DFT results

We ran r2SCAN meta-GGA on the (110) surface of W3Al (Pm-3n) (ending in half a plane of Al over W) and found that its surface energy σ is 3.15 J m-2.

When the (100) surface of Ba3SiCl2 (Immm) (11.7 Å film) is calculated with DFT-LDA (remark: doubtful: it includes the strain energy of another functional's geometry), the surface energy σ is 0.59 J m-2.

When ScLaNaSbO6(100) (P21, No. 4) is calculated with r2SCAN meta-GGA, the surface energy σ is 1.42 J m-2.

We ran r2SCAN meta-GGA on Zr2MgN3(130) (Immm, No. 71) and found that its surface energy σ is 1.43 J m-2.

When InHg2AgSe4(110) (I-42m, No. 121) (top layer half a plane of Hg2Se2, then AgInSe2) is calculated with r2SCAN+rVV10, the surface energy σ is 0.41 J m-2.

We ran r2SCAN+U on SrCo2P2O8(001) (P-1, No. 2) (top layer Sr, then O) and found that its surface energy σ is 0.80 J m-2.

When Tc3W(211) (P42/mmc, No. 131) is calculated with r2SCAN meta-GGA, the surface energy σ is 2.97 J m-2.

When Ag2SiS3(001) (P21/c, No. 14) is calculated with r2SCAN meta-GGA, the surface energy σ is 0.22 J m-2.

When Pb3La4(321) (I-43d, No. 220) is calculated with DFT (PBEsol), the surface energy σ is 0.94 J m-2.

When the (100) surface of ScNi2B2C (I4/mmm) (8.4 Å film) is calculated with DFT-LDA (remark: doubtful: it includes the strain energy of another functional's geometry), the surface energy σ is 2.81 J m-2.

We ran r2SCAN meta-GGA on the (001) surface of Ti3C2O (C2/m) (ending in half a plane of CO2 over 3 Ti) and found that its surface energy σ is 2.59 J m-2.

We ran r2SCAN+rVV10 on the (110) surface of CuZn2GaS4 (I-42m) and found that its surface energy σ is 0.71 J m-2.

We ran r2SCAN meta-GGA on Ta3Bi7O18(02-1) (P1, No. 1) and found that its surface energy σ is 0.75 J m-2.

We ran HSE06 hybrid DFT on ZnCdMgTe3(010) (Imm2, No. 44) (slab thickness = 8.9 Å) and found that its surface energy σ is 0.27 J m-2.

We ran HSE06 hybrid DFT on Ga2ZnBa8(010) (C2/m, No. 12) (slab thickness = 8.6 Å) (remark: doubtful: it includes the strain energy of another functional's geometry) and found that its surface energy σ is 0.38 J m-2.

When the (201) surface of Zr3N4 (Pnma) is calculated with r2SCAN meta-GGA (remark: may be polar), the surface energy σ is 1.92 J m-2.

When the (101) surface of NbRh (Pmma) (ending in Rh over Nb) is calculated with r2SCAN meta-GGA, the surface energy σ is 2.67 J m-2.

We ran r2SCAN meta-GGA on CuBiO3(001) (Pnma, No. 62) (top layer half a plane of Bi2Cu2, then O, 2 O, 2 O, O, Bi2Cu2 and O) and found that its surface energy σ is 0.82 J m-2.

When Tc4VTi(101) (P4/mmm, No. 123) is calculated with DFT (PBEsol), the surface energy σ is 3.23 J m-2.

When Au3Pd4Ti4(101) (I4/mmm, No. 139) (slab thickness = 9.9 Å) is calculated with GAM (remark: doubtful: it includes the strain energy of another functional's geometry), the surface energy σ is 2.04 J m-2.

When GaCuPdIr(110) (F-43m, No. 216) (slab thickness = 10.6 Å) is calculated with BEEF-vdW (remark: doubtful: it includes the strain energy of another functional's geometry), the surface energy σ is 1.53 J m-2.

We ran r2SCAN meta-GGA on AlHf2Si2(110) (Immm, No. 71) and found that its surface energy σ is 1.49 J m-2.

We ran r2SCAN+rVV10 on Y5Sb3(10-10) (P63/mcm, No. 193) (top layer Sb, then Y) and found that its surface energy σ is 1.07 J m-2.

We ran r2SCAN meta-GGA on BaGe2(11-20) (P-3m1, No. 164) and found that its surface energy σ is 0.52 J m-2.

We ran r2SCAN meta-GGA on AuAsTe(001) (C2/m, No. 12) (slab thickness = 13.1 Å) and found that its surface energy σ is 0.13 J m-2.

We ran r2SCAN+rVV10 on CuPt4Co3(110) (P4/mmm, No. 123) (slab thickness = 5.7 Å) (remark: doubtful: it includes the strain energy of another functional's geometry) and found that its surface energy σ is 2.50 J m-2.

We ran r2SCAN meta-GGA on ZrScC2(10-14) (R-3m, No. 166) and found that its surface energy σ is 1.59 J m-2.

When the (010) surface of Li3PaS4 (P2/c) is calculated with r2SCAN meta-GGA, the surface energy σ is 0.41 J m-2.

We ran r2SCAN meta-GGA on Ti3Sc2Si4(110) (P21/c, No. 14) and found that its surface energy σ is 1.97 J m-2.

We ran r2SCAN meta-GGA on the (0001) surface of Ti3N (R-3c) (ending in half a plane of N over 3 Ti) and found that its surface energy σ is 2.69 J m-2.

When Pd3Mn2Ti5(0001) (R-3m, No. 166) is calculated with r2SCAN meta-GGA, the surface energy σ is 1.65 J m-2.

We ran r2SCAN meta-GGA on RhLaS3(100) (Pnma, No. 62) (top layer half a plane of S, then La) and found that its surface energy σ is 0.97 J m-2.